monoclinic hafnium oxide, Nb dopant on a Hf site by r²SCAN -> transition level above valence band (+1/0) 3.15 eV, transition level above valence band (0/-1) 3.76 eV
thiophosphoryl fluoride (PSF3) in #31, at 6 GPa by HSE06+D3 -> calculated smallest direct gap 6.293 eV, hole mass (harmonic mean over directions) 1.393 m_e
Mg3Ni in #62 by r²SCAN -> mean Bader basin volume (Mg) 8.6 Å³, mean Bader basin volume (Ni) 48.0 Å³
Al2PoS4 in #87 by rVV10+SOC -> bulk modulus 24 GPa